Simulation summary

| Formula | Symmetry | System | Method | Remark | Result |
|---|---|---|---|---|---|
| KCaAsO4·8H2O | Amm2, orthorhombic | - | r2SCAN+rVV10 | - | mean Bader basin volume V_Bader of K 19.1 Å^3; mean Bader basin volume V_Bader of Ca 11.7 Å^3; mean Bader basin volume V_Bader of H 1.8 Å^3; mean Bader basin volume V_Bader of As 8.3 Å^3; mean Bader basin volume V_Bader of O 17.5 Å^3 |
| Cu6Zn3Sn3Se4S8 | Cm | Sb on Sn's site, site 2a at 0.0 0 0.51, in the growth that favours it most | r2SCAN with HSE06 band edges | - | E_form (E_F at midgap) 0.85 eV |
| AlPdNb2 | P4/mmm, tetragonal | - | r2SCAN meta-GGA | - | imaginary dielectric function ε_2 (interband only) at 3 eV 13; imaginary dielectric function ε_2 (interband only) at 5 eV 8.3 |
| AlPt15Mg4 | P4/mmm, tetragonal | - | r2SCAN meta-GGA | - | spectral position of the reflectivity minimum 650 nm; reflectance R(λ_dip) 61 % |
| Al2SbAs | P-4m2, tetragonal | arsenic-on-aluminum antisite defect | r2SCAN+rVV10 with HSE06 band edges | - | ZPL position for electron capture by a center of charge +1 0.70 eV; Franck-Condon shift d_FC for capture of an electron by a center of charge +1 0.18 eV; average phonon energy for electron capture in charge state +1 27 meV; lower limit of the Huang-Rhys parameter for electron capture at q = +1 6.6; classical electron capture barrier ΔE_b (initial charge +1) 0.39 eV; E_em (radiative e⁻ capture, initial charge +1) 0.52 eV |
| WCs2S4(101) surface | Pnma, orthorhombic | top layer 2 S, then Cs, from the bulk band edges | HSE06 hybrid DFT | - | E_vac − E_CBM 3.01 eV |
| Si0.14C0.65H0.21 glass (mass density 1.864 g cm⁻³) | - | - | r2SCAN+rVV10 | a learned potential made the glass; this method failed its lab check; its conductivities tend to be low | k_AF (T = 300 K) 0.858 W m-1 K-1; α(300 K) 0.534 mm²/s |
| Cs2V5O13 | I4mm | - | r2SCAN meta-GGA | - | rigidity modulus 17 GPa; elastic modulus 39 GPa |
| Au2ScMg | Fm-3m, cubic | - | r2SCAN meta-GGA | - | a 6.649 Å; density ρ 10.47 g/cc; mean nearest-neighbour distance 2.879 Å; minimum pair distance r_min around Au sites 2.879 Å |
| SnInSr2 | P21/m, monoclinic | - | r2SCAN meta-GGA | - | ω_p 2.07 eV; rms electron group velocity at E_F 3.64 ×10⁵ m/s; ρ_0 × λ 44.6 ×10⁻¹⁶ Ω m²; minimum plasma energy ħω_p 1.06 eV; maximum plasma frequency 2.82 eV; product of resistivity and electron mean free path along the most favourable axis 26.3 ×10⁻¹⁶ Ω m² |
| Pa3Sb4 | I-43d | (100) surface, ending in half a plane of Pa over 2 Sb | r2SCAN+rVV10 | - | E_surf 1.21 J/m2 |
| WYN3(100) surface | P21/m, monoclinic | top layer N, then Y, from the bulk band edges | r2SCAN meta-GGA | - | E_vac − E_CBM 3.35 eV |
| Li2Mg2S3O12 | Pbcn, orthorhombic | - | r2SCAN with HSE06 band edges | only lower bounds | p-type pinning level above the valence band edge 1.24 eV |
| BeHf(001) surface | Cmcm, orthorhombic | top layer BeHf, then BeHf | r2SCAN meta-GGA | - | perpendicular relaxation of the outermost hafnium atoms away from the slab's central plane -0.09 Å; perpendicular relaxation of the outermost beryllium atoms away from the slab's central plane -0.03 Å |
| PbCaF6 | Fm-3m, cubic | - | r2SCAN meta-GGA | - | bulk elastic modulus 57 GPa |
| IrNiNb2 | P4/mmm, tetragonal | - | r2SCAN meta-GGA | - | hyperbolic bandwidth 0.00 eV; mean ε2 over 800–2500 nm (interband only, no Drude term) 38 |
| RuCo2Cr | P4/mmm, tetragonal | - | r2SCAN meta-GGA | - | imaginary dielectric function ε_2 (interband only) at 3 eV 27; imaginary dielectric function ε_2 (interband only) at 5 eV 7.0 |
| K2TiB2O6 | R-3m, rhombohedral | - | r2SCAN meta-GGA | - | elastic constant C11 300 GPa; elastic constant C12 87.7 GPa; elastic constant C13 35.3 GPa; elastic constant C33 78.7 GPa; elastic constant C44 13.1 GPa; elastic constant C14 0.2 GPa |
| F-43m ZnTe(110) on Pbcm PbO(100) | - | - | r2SCAN+rVV10 | - | W_sep 0.226 J/m2; shortest film–substrate distance 3.89 Å; interface dipole potential step ΔV 0.100 eV |
| 2H-MoS2 | P63/mmc, hexagonal | - | rev-vdW-DF2 | - | interlayer sliding barrier 2.55 meV/Å^2; sliding energy barrier (higher value if there are two interlayer gaps) 2.55 meV/Å^2 |
| AuLaBaO3 | Cmcm, orthorhombic | - | r2SCAN meta-GGA | - | occupation n_5p per Ba atom 5.8; occupied Ba 5p band center relative to the valence band maximum -11.15 eV; occupation n_5d per La atom 1.3; occupied La 5d band center relative to the valence band maximum -2.34 eV; occupation n_4f per La atom 0.2; occupied La 4f band center relative to the valence band maximum -1.17 eV |
| C7H9NO2Se | P1, triclinic | -1.2% uniaxial strain along [001] | HSE06+D3 | - | a 5.184 Å; unit cell dimension b 8.298 Å; c lattice constant 9.772 Å; density ρ 1.828 g/cc; mean nearest-neighbour distance 1.186 Å; shortest N nearest-neighbour distance 1.022 Å |
| Y4SnCSb | Cmcm | - | r2SCAN meta-GGA | - | imaginary dielectric function ε_2 (interband only) at 3 eV 12; imaginary dielectric function ε_2 (interband only) at 5 eV 8.2 |
| AlZnLa3S7 | P63, hexagonal | at 600 K | r2SCAN meta-GGA | - | single-grain lattice thermal conductivity κ_l (a axis, 100 nm grain) 0.74 W m-1 K-1; lattice contribution to the thermal conductivity along b within one grain of size 100 nm 0.74 W m-1 K-1; grain-interior phonon thermal conductivity parallel to c at 100 nm grain size 1.0 W m-1 K-1 |
| ZnSe–Mg0.6875Cd0.3125S heterointerface, (001) orientation, at the in-plane lattice constant of ZnSe | - | - | HSE06 with spin–orbit coupling | - | CBO (second layer relative to the first layer) 0.037 eV; VBO (first layer relative to the second layer) 1.165 eV; calculated bandgap of the first layer 2.323 eV; calculated bandgap of the second layer 3.525 eV |
| GaIn7Se8 | R3m, rhombohedral | two-dimensional structure, 2 layers | r2SCAN+rVV10 | - | cleavage energy E_cl 0.27 J/m2 |
| In2Ga5P7 | Cm | Cd substituting for In (site 2 of 2), 1 in 4 | r2SCAN+rVV10 | - | calculated largest gap near E_F 1.621 eV; calculated gap between the highest occupied and lowest unoccupied levels 0.000 eV |
| GaRb3O3 | C2/m, monoclinic | at 300 K | r2SCAN meta-GGA | - | single-grain lattice thermal conductivity κ_l (a axis, 100 nm grain) 1.1 W m-1 K-1; lattice contribution to the thermal conductivity along b within one grain of size 100 nm 0.69 W m-1 K-1; grain-interior phonon thermal conductivity parallel to c at 100 nm grain size 0.88 W m-1 K-1 |
| V5Tl2O13 | I4mm, tetragonal | - | r2SCAN+U shifted to the HSE06 gap | - | calculated excess of the optical onset over the energy gap 0.03 eV; energy at which direct absorption first reaches 10 per micrometre 2.64 eV; linear absorption coefficient (direct transitions, 589 nm) 0.00 per μm; photovoltaic efficiency limit of a 0.5 μm film from direct optical transitions 10.1 % |
| B3N2P | I-4m2, tetragonal | -0.75% biaxial strain in the (110) plane | GAM | - | mean atomic volume 7.6 A^3/atom |
| Zn3BaSb3 | R-3, rhombohedral | - | r2SCAN+rVV10 | - | D(E_F) 0.33 per eV per atom |
| SnAcRbS4 | P21/m, monoclinic | - | r2SCAN+rVV10 | elastically unstable | elastic constant C46 -2.6 GPa |